Calculated properties

Within r2SCAN+rVV10, C$_{16}$H$_{24}$Mn$_2$N$_2$O$_{10}$ (#2) is found to have a maximum phonon wavenumber of 3169 cm^-1, a first moment of the normalized phonon density of states of 1121 cm^-1, a Θ$_D$ from the first moment of the phonon DOS of 2151 K, a widest gap in the phonon density of states of 1337 cm^-1, a ZPVE of 208.5 meV per atom and a specific heat at constant volume at 298 K of 1.03 kJ/(kg K).
Tb3NS3 (Pnma) was studied in r2SCAN meta-GGA, where its maximum phonon wavenumber equals 623 cm^-1, its zone-center wavenumber ν$_{LO}$ of the highest longitudinal mode equals 623 cm^-1, its first moment of the normalized phonon density of states equals 217 cm^-1, its Θ$_D$ from the first moment of the phonon DOS equals 417 K, its widest gap in the phonon density of states equals 109 cm^-1 and its ZPVE equals 40.4 meV per atom.